Simulation summary

When a 2D sheet of ordered In₀.₅Ga₀.₅S (space group Cm, no. 8) (1 layer) is calculated with HSE06+D3, the calculated lowest direct bandgap is 3.362 eV. When C14H16N2O (space group P-1) is calculated with r2SCAN+rVV10, the volume per atom is 9 Å3/atom. We ran r2SCAN on Ni₂IrPt₃ (space group Cmmm, no. 65) and found that its average Bader volume of Ni is 9.9 Å3, its average Bader volume of Ir is 14.9 Å3 and its average Bader volume of Pt is 15.8 Å3. We ran GW (G₀W₀@r2SCAN) on TlTmSe₂ (space group R-3m, no. 166) (remark: 4f levels left out) and found that its calculated band gap is 2.1 eV. When Y₄Mo₂Ga₃C₃ (space group C2/c, no. 15) is calculated with r2SCAN, the unscreened plasma frequency is 2.65 eV, the √⟨v_F²⟩ is 3.27 ×10⁵ m/s, the product of electrical resistivity ρ and carrier mean free path λ is 24.5 ×10⁻¹⁶ Ω m², the minimum unscreened plasma frequency is 1.55 eV, the plasma frequency along the direction where it is highest is 3.11 eV and the product of bulk resistivity and mean free path (ρ_0λ) along the optimal axis is 18.5 ×10⁻¹⁶ Ω m². When Co3CrO8 (space group Cc) is calculated with r2SCAN+U shifted to the HSE06 gap, the calculated absorption onset energy minus bandgap is 0.07 eV, the photon energy hν at the 10 per micron onset of direct absorption is 1.76 eV, the direct optical absorption coefficient α at λ = 589 nm is 14 per μm and the ideal solar conversion efficiency of a 0.5 micron thick PV cell without phonon-assisted absorption is 27.2 %. When the (011) surface of SrGeO3 (space group P-1) (ending in Sr (out of SrO2) over O, 2 O (out of GeO3), O, SrGe, GeO (out of GeO3), O, Sr, 2 O (out of SrO2) and Ge2O2, from the bulk band edges) is calculated with r2SCAN, the surface IP is 5.3 eV. When Y₃BiSe₄F₄ (space group P3m1, no. 156) is calculated with rVV10, the bulk modulus B_0 is 71 GPa. When RbLiTiCl₆ (space group P312, no. 149) is calculated with r2SCAN+rVV10, the rubidium electric field gradient (V_zz) is -3.38 ×10²¹ V/m², the EFG asymmetry parameter η at the Rb site is 0.00, the Rb quadrupolar coupling constant C_Q (absolute value) is 10.9 MHz, the highest nuclear quadrupole resonance frequency of rubidium is 5.46 MHz, the lithium electric field gradient (V_zz) is 0.00 ×10²¹ V/m² and the titanium electric field gradient (V_zz) is -0.25 ×10²¹ V/m². We ran r2SCAN on Sr₅Co₂N₄ (space group P4/ncc, no. 130) and found that its specific heat capacity at constant volume c_V (T = 298 K) is 0.392 kJ/(kg K). When P6/mmm YSi2(11-20) on Cmce Ga(001) is calculated with r2SCAN+rVV10, the W_sep is 1.30 J/m², the closest atomic contact across the interface is 2.52 angstrom and the contact potential is -0.41 eV. We ran r2SCAN+rVV10 on the Sn(101)/ML GaTe junction and found that its unrelaxed W_sep is 0.306 J/m², its vertical distance between the monolayer and the surface is 3.317 angstrom, its WF of the contact is 4.236 eV and its change in vacuum level upon adsorption of the 2D material is -0.120 eV. We ran r2SCAN on Ni₂SnAs (space group Pmmn, no. 59) and found that its n(Ni 3d) per atom summed over filled states is 8.9, its occupied Ni 3d band centre relative to E_F is -2.29 eV, its n(Sn 5s) per atom summed over filled states is 1.5, its occupied Sn 5s band centre relative to E_F is -7.74 eV, its n(Sn 5p) per atom summed over filled states is 2.7 and its occupied Sn 5p band centre relative to E_F is -3.73 eV. We ran r2SCAN on the neutral silver vacancy in Ag₃TaO₄ (space group C2/c, no. 15) (site 4a at 0 0 0, Ag-rich) and found that its defect formation energy (no ionic relaxation) is 1.03 eV. When Ru₂IrNi (space group Pmm2, no. 25) is calculated with PBEsol, the resistivity ρ at 300 K is 15 μΩ·cm. We ran r2SCAN on Yb8Si11 (space group Imm2) and found that its d_NN(Si–Si) is 2.34 angstrom and its NN Yb–Si separation is 2.90 angstrom. When Pt₅Se₄ (space group P2₁/c, no. 14) (at 600 K) is calculated with r2SCAN (remark: metallic, and in good metals electrons carry most of the heat; by PBEsol, their part is 33 W/(m K) at 300 K; the lattice part leaves out scattering by electrons, so may be too high), the a-axis phonon thermal conductivity κ_ph is 4.8 W/mK, the κ_lat (b axis) is 6.1 W/mK and the LTC along the c-axis is 2.2 W/mK. We ran r2SCAN on Zr₃Fe₃CuGe₂ (space group P-62m, no. 189) and found that its L* is 76, its CIELAB a* (+ red, − green) is 1, its color parameter b* is -1 and its metric chroma C*_ab is 1. When Sc₂GeTe (space group P6₃/mmc, no. 194) (+2.4% uniaxial strain along [11-20]) is calculated with MACE-MPA-0 (machine-learned potential), the lowest zone-center optical phonon frequency (negative if imaginary) is 72.98 cm^-1. We ran r2SCAN+rVV10 on BiRuTaO₇ (space group P1, no. 1) (no spin) and found that its formation energy is -1.8 eV atom⁻¹. When C14H26CoO6 (space group P-1) is calculated with r2SCAN+rVV10, the stiffness matrix element C44 is 6.7 GPa, the stiffness matrix element C55 is 9.7 GPa, the stiffness matrix element C66 is 11.4 GPa, the stiffness matrix element C14 is 3.4 GPa, the stiffness matrix element C15 is 0.6 GPa and the stiffness matrix element C16 is 2.2 GPa. We ran HSE06 on CsBiIn₂Cl₆ (space group R3, no. 146) and found that its calculated band gap is 3.5 eV. When K3RhV2O8 (space group P-3m1) is calculated with r2SCAN, the average Bader volume of K is 18.1 Å3, the average Bader volume of Rh is 11.5 Å3, the average Bader volume of V is 7.5 Å3 and the average Bader volume of O is 15.2 Å3. When hexagonal diamond Si (+0.5% uniaxial strain along [0001]) is calculated with LDA, the lowest zone-center optical phonon frequency (negative if imaginary) is 97.41 cm^-1.